tetragonal MoTi3C4 (I4/mmm, tetragonal)
functional: DFT (r2SCAN)
volume of the conventional unit cell: 161.7 Å³
number of atoms in the cell: 16

MnNiAl2 (P4/mmm)
functional: DFT (r2SCAN)
volume of the unit cell: 50.76 Å³
number of atoms in the cell: 4

rhombohedral Al3GaAs4 (R3m, rhombohedral)
functional: WC
unit-cell volume (hexagonal axes): 558.5 Å³
number of formula units Z: 3

orthorhombic MnSiO3 (Pbcn, orthorhombic)
functional: r2SCAN+U
unit cell volume: 466.4 Å³
number of formula units Z: 8

orthorhombic Eu (Cmme, orthorhombic)
functional: DFT (r2SCAN)
unit-cell volume (4 atoms): 173.1 Å³
volume per atom: 43.27 Å³

BaAg2Al3 (P6/mmm)
functional: DFT (r2SCAN)
unit cell volume: 128.9 Å³
number of atoms in the cell: 6

triclinic SnAgF6 (P-1, triclinic)
functional: DFT (r2SCAN)
conventional cell volume (Z = 1): 116.1 Å³

tetragonal AlScGeH (P4/nmm, tetragonal)
functional: DFT (r2SCAN)
unit cell volume: 111.6 Å³
number of formula units Z: 2
volume per atom: 13.95 Å³